DFT results

Q: What does r2SCAN meta-GGA give for ZnHgMg2S4 (I-42m)?
A: The elastic constant C11 is 82.2 GPa, the elastic constant C12 is 56.4 GPa, the elastic constant C13 is 54.7 GPa, the elastic constant C33 is 77.2 GPa, the elastic constant C44 is 31.6 GPa and the elastic constant C66 is 33.3 GPa.

Q: What does r2SCAN+U give for V2MnO6 (C2/m)?
A: The elastic constant C44 is 50.7 GPa, the elastic constant C55 is 28.6 GPa, the elastic constant C66 is 24.2 GPa, the elastic constant C15 is -23.6 GPa, the elastic constant C25 is 11.6 GPa and the elastic constant C35 is -27.6 GPa.

Task: estimate the r2SCAN meta-GGA result for Au3CuY3 (Imm2).
Answer: elastic constant C11 99.7 GPa, elastic constant C12 71.2 GPa, elastic constant C13 62.1 GPa, elastic constant C22 137 GPa, elastic constant C23 92.2 GPa and elastic constant C33 137 GPa

Q: What does r2SCAN+rVV10 give for C14H14Cu2I2N4 (C2/c)?
A: The elastic constant C11 is 21.3 GPa, the elastic constant C12 is 11.5 GPa, the elastic constant C13 is 12.5 GPa, the elastic constant C22 is 20.6 GPa, the elastic constant C23 is 9.5 GPa and the elastic constant C33 is 20.7 GPa.